First-principles data

Crystal  Symmetry  Method  Remark  Result
ZrNbN2  I41/amd  r²SCAN  -  unit cell volume (16 atoms) 181.9 Å³
GeH4  I-43m  PET-OMAD-S+D3(BJ) (machine-learned potential)  -  unit cell volume 126.2 Å³; number of atoms in the cell 10; volume per atom 12.62 Å³
Al3PAs2  P3m1  GFN1-xTB (tight binding)  -  unit cell volume 129.1 Å³; number of formula units Z 1; volume per atom 21.51 Å³
Y4Sb2Te3  P-43m  r²SCAN  -  unit cell volume 370.1 Å³; number of formula units Z 1
TbOF  Cmme  r2SCAN-L  -  unit cell volume (12 atoms) 143.9 Å³
CaNb2O4  Pc  r²SCAN  -  unit cell volume (14 atoms) 177.5 Å³
Tl2Ag2SeS  I-4m2  PBEsol  -  unit cell volume (48 atoms) 1126 Å³; volume per atom 23.46 Å³
Ti3Mo5  P4/mmm  EAM (force field)  -  unit cell volume 129.2 Å³; number of atoms in the cell 8
AlFBrI  R3m  HSE06+D3  -  unit cell volume (hexagonal axes) 263.1 Å³; number of formula units Z 3
GaIn5N3Sb3  Pmm2  SevenNet-l3i5 (machine-learned potential)  doubtful: it relaxed to a cell whose proportions differ from the given one's by over 8%  unit cell volume 270.1 Å³; number of atoms in the cell 12
VMo5  Cmmm  r2SCAN+SOC  -  unit cell volume 182.7 Å³; number of formula units Z 2
MgCdZn2Se3S  Cm  PET-OMat-S (machine-learned potential)  -  unit cell volume 400.7 Å³; number of formula units Z 2
CdHgTe2  P3m1  Stillinger-Weber (force field)  -  unit cell volume 135.4 Å³; number of atoms in the cell 4
HfTa3C4  Pmmm  PET-OMat-S (machine-learned potential)  -  unit cell volume (Z = 1) 92.07 Å³; volume per atom 11.51 Å³
V4Ni  Fmmm  PET-OMat-S (machine-learned potential)  -  unit cell volume 258.8 Å³; number of atoms in the cell 20
CdInPTe  R3m  PBEsol  -  unit cell volume (hexagonal axes) 352.9 Å³; number of formula units Z 3
CoRh3Pt2Al8  Cm  SevenNet-l3i5 (machine-learned potential)  -  unit cell volume 412.2 Å³; number of atoms in the cell 28; volume per atom 14.72 Å³
Sr2HfS4  P21/m  r2SCAN+rVV10  -  unit cell volume (Z = 2) 377.6 Å³
RbKMgH4  I4mm  PBEsol  -  unit cell volume (Z = 2) 226.0 Å³; volume per atom 16.14 Å³
LiRhAl2  Fm-3m  PBEsol  -  unit cell volume 214.1 Å³; number of atoms in the cell 16; volume per atom 13.38 Å³
Sn3Ge3Se3TeS2  Amm2  PBEsol  -  unit cell volume 577.5 Å³; number of atoms in the cell 24; volume per atom 24.06 Å³
AlGaS2Te  P43  HSE06  -  unit cell volume (20 atoms) 519.2 Å³
Cs2Cu3CrF12  R-3m  r2SCAN+U  -  unit cell volume (hexagonal axes) 811.6 Å³; number of atoms in the cell 54; volume per atom 15.03 Å³
Mg3CrAu10Hg2  Pmm2  PBE  -  unit cell volume (16 atoms) 291.0 Å³
Ca7Mg16PtF48  Cm  r2SCAN0  -  unit cell volume 1862 Å³; number of formula units Z 2
Rb2SrSn2S4  C2/m  PBEsol  -  unit cell volume (Z = 2) 530.3 Å³
PbGeIn2F10  C2  PBEsol  -  unit cell volume 474.1 Å³; number of formula units Z 2; volume per atom 16.93 Å³
ScYN2  P2/m  PBEsol  -  unit cell volume 153.2 Å³; number of formula units Z 3
CaAg2In  Fm-3m  PET-OMAD-S (machine-learned potential)  -  unit cell volume (16 atoms) 331.0 Å³; volume per atom 20.69 Å³
Na4AgSn4  I41/a  r²SCAN  -  unit cell volume (36 atoms) 942.8 Å³
PmTaBr8  P-1  r2SCAN+rVV10  -  unit cell volume (80 atoms) 2470 Å³
CaYAuGe  F-43m  r2SCAN+SOC  -  unit cell volume (Z = 4) 369.1 Å³